Computed values

crystal, space group, case, theory, remark, result
Pr4O3I4, Pmm2, -, r2SCAN+rVV10 shifted to the HSE06 gap, -, index of refraction along a at a wavelength of 589 nm 2.12; refractive index n_b at 589 nm 2.65; n_c(589 nm) 1.92
In3GaSbAs3, R3m, at 4 GPa, HSE06, -, calculated VBM–CBM gap 0.72 eV
rhombohedral Y4AgBiS8, "R3m, No. 160", -, r2SCAN, signs depend on the cell's orientation, frequency-doubling coefficient d22 9.15 pm/V; frequency-doubling coefficient d31 -3.62 pm/V; frequency-doubling coefficient d33 3.28 pm/V
monoclinic HgIr(PO4)2, "C2/m, No. 12", -, r2SCAN, -, heat of formation -1.63 eV/atom
ZnZrF6, R-3, -1.6% uniaxial strain along [0001], ωB97X, -, calculated VBM–CBM gap 13.57 eV
rock-salt CaTe, "Fm-3m, No. 225", -, PET-OMAD-S (machine-learned potential), -, VRH Poisson's ratio 0.246; polycrystalline P-wave velocity 4.128 km/s; v_t (polycrystal) 2.395 km/s; elastic-constant Debye temperature T_D 251.5 K
H-type La2Si2O7, -, -, r2SCAN, -, r2SCAN band gap without spin-orbit coupling 5.37 eV
cubic ThIrSb, "F-43m, No. 216", -, HSE06, -, calculated VBM–CBM gap 1.14 eV